CuTaO3 in R-3c by DFT (r2SCAN) → total spin moment 0.00 μB/formula unit
Sc2Cr3O12 in Pbcn by r2SCAN+rVV10 → total spin moment 0.00 μB per formula unit
La3SnAs in Pnma by r2SCAN+rVV10 → magnetic moment 0.88 μB per formula unit
Rb3GeS3 in C2/m by DFT (r2SCAN) → total spin moment 0.00 μB per formula unit
Ba3FeRhO6 in R-3c by r2SCAN+U → net magnetic moment per f.u. 0.00 μB
Sr2YTaO6 in I4/m by r2SCANh → magnetic moment 0.00 μB per formula unit
CoNi8 in I4/mmm by hybrid DFT (HSE06) → total magnetic moment 8.47 μB per formula unit
Y4AgGa3 in Imma by DFT (r2SCAN) (remark: the magnetic order is undecided) → net magnetic moment per f.u. 0.82 μB
AgTa3O8 in Ibam by hybrid DFT (HSE06) → net magnetic moment per f.u. 0.00 μB
KAs4O6I in P6/mmm by rev-vdW-DF2 → magnetic moment 0.00 μB per formula unit
MnFePtPd9 in P3m1 by DFT (PBE) (remark: another spin order may be lower) → magnetic moment 10.03 μB per formula unit
LiMg6Ni in I4/mmm by DFT (r2SCAN) → magnetic moment 0.00 μB per formula unit
Ba3FeNb32O56 in P1 by DFT (r2SCAN) (remark: the magnetic order is undecided) → total spin moment 4.00 μB/formula unit
TaVO4 in Cmmm by DFT (PBE) (remark: other calculations of this phase find no net moment) → total magnetic moment 1.99 μB per formula unit
La3MnAlSe7 in P63 by r2SCAN+rVV10 → net moment per formula unit 0.00 μB
Li3Ga3Te2O12 in P2 by DFT (r2SCAN) → magnetic moment 0.00 μB per formula unit